Computed values

Within HSEsol, Hf3Sn [P6_3/mmc] is found to have an atomic volume of 21.0 Å³ per atom. Within r²SCAN+rVV10, HgInSeBr [P3m1] is found to have an atomic volume of 30.0 Å³ per atom. Within r²SCAN+rVV10, In4Sb3P [P-43m] is found to have an atomic volume of 32.2 Å³ per atom. Within DFT-r2SCAN, Zr4TlC2Bi3 [R-3m] is found to have an atomic volume of 22.7 Å³ per atom.